Computed values

Compound  Symmetry  System  Functional  Remark  Result
Mg2Pd2Al3  C2/m  -  DFT-r2SCAN  -  quadrupole coupling size (Pd) 106 MHz; highest NQR line (Pd) 28.8 MHz
w-aluminium nitride  -  B dopant on an Al site neighboring a N self-interstitial (B(Al)–Nᵢ)  DFT-r2SCAN  -  binding energy (positive if they attract) (B_Al(+1) + N_i(+2) → B_Al–N_i(+3)) 1.56 eV; binding energy (positive if they attract) (B_Al(+1) + N_i(+1) → B_Al–N_i(+2)) 1.69 eV; binding energy (positive if they attract) (B_Al(0) + N_i(+1) → B_Al–N_i(+1)) 1.16 eV; binding energy (positive if they attract) (B_Al(0) + N_i(0) → B_Al–N_i(0)) 1.74 eV; binding energy (positive if they attract) (B_Al(0) + N_i(-1) → B_Al–N_i(-1)) 1.70 eV
MgGa2Se4  I-42m  -  r2SCAN+rVV10  -  bulk over shear modulus 2.07; longitudinal sound speed 3.95 km/s; transverse sound speed 2.14 km/s; mean sound speed 2.39 km/s; Debye temperature 244 K; minimum lattice thermal conductivity 0.54 W/(m K)
calcium bismuth zirconium oxide (CaBi₂ZrO₆)  R3, no. 146  -  r2SCAN+D3(BJ)  doubtful  hole mass (harmonic mean over directions) 2.903 m_e
lanthanum iridium aluminum silicide (La₃IrAl₃Si₂)  P6̄2m, no. 189  -  DFT-r2SCAN  -  bulk modulus 83 GPa
thallium lead sulfide (Tl₂Pb₂S₃)  C2/m, no. 12  +1% biaxial strain in the (001) plane  vdW-DF-cx  -  calculated band gap 0.36 eV
YAgIn₃ intermetallic  I4mm, no. 107  -  DFT-r2SCAN  -  unscreened plasma energy of free electrons 3.91 eV; least unscreened plasma energy over polarisations 2.65 eV; lowest plasmon 11.48 eV; plasmonic quality −ε1/ε2 at 633 nm 0.12; sunlight absorbed by an opaque piece 37 %; daylight through a 10 nm film 14 %
monoclinic GdNbO₄(110)/tetragonal SnO₂(100)  -  -  r2SCAN+rVV10  -  work of separation 1.39 J/m²; shortest distance across 2.05 Å; interface dipole -2.07 eV